formula, symmetry, theory, spin-orbit-corrected cohesive energy E_coh [eV/atom]
IrLa₄Ni, C2/m, r2SCAN meta-GGA, 4.80